First-principles data

InBO2 (R3c), carriers: holes / HSE06 with spin-orbit coupling where it matters, averaged at 300 K, over all directions / direction-averaged hole mass from HSE06 0.43 mₑ
FeMo3S4 (P-1) / HSE06 with spin-orbit coupling where it matters, averaged at 300 K, over all directions (remark: without spin-orbit coupling) / direction-averaged hole mass from HSE06 1.53 mₑ
ordered Hg0.2Zn0.8Se (I-4) / HSE06 with spin-orbit coupling where it matters, averaged at 300 K, over all directions / direction-averaged hole mass from HSE06 0.64 mₑ